We ran r2SCAN+U on Ac6NpO12 (space group R-3) and found that its depth of the other spin channel's band edge below the valence band maximum is 0.00 eV and its conduction band edge splitting ΔEc between spin channels is 0.13 eV.